Simulation summary

With r2SCAN+D4, we obtain for LiTeCl2 (No. 166) a formation energy of -1.22 eV/atom.

With PBEsol, we obtain for ZnCaO2 (No. 141) a formation energy of -2.19 eV/atom.

With r2SCAN, we obtain for Rh3Ag (P4/mmm) a formation energy of 0.13 eV/atom.

Calculations on BaTlBr3 (No. 148) with r2SCAN+rVV10 yield a formation energy of -1.81 eV/atom.

With r2SCAN, we obtain for CsTlBaCl4 (I4/mmm) a formation energy of -2.17 eV/atom.

With TPSS, we obtain for AgMo (Cmme) (remark: doubtful: it includes the strain energy of another functional's geometry) a formation energy of 0.26 eV/atom.

Calculations on Mg3Y5H6 (No. 99) with r2SCAN yield a formation energy of -0.54 eV/atom.

With r2SCAN, we obtain for Be7FeMn4 (No. 164) a formation energy of -0.14 eV/atom.

Calculations on LiZnInP2 (P-4m2) with r2SCAN yield a formation energy of -0.52 eV/atom.

Calculations on TiPtBa2O5 (No. 25) with HSE06 yield a formation energy of -2.53 eV/atom.

With r2SCAN, we obtain for NaBa2NbO6 (No. 38) a formation energy of -2.58 eV/atom.

Calculations on ZnMgSi2O6 (No. 15) with r2SCAN yield a formation energy of -2.77 eV/atom.